1. Ca2Pd3ZnAs4 (calcium palladium zinc arsenide) (space group #115): DFT-r2SCAN plasma frequency ω_p 3.48 eV, square root of the mean-square Fermi velocity 5.01 ×10⁵ m/s, ρ_0λ product 21.7 ×10⁻¹⁶ Ω m², smallest intraband plasma frequency 2.85 eV, max. plasma freq. 3.75 eV, product of resistivity and electron mean free path along the most favourable axis 18.7 ×10⁻¹⁶ Ω m²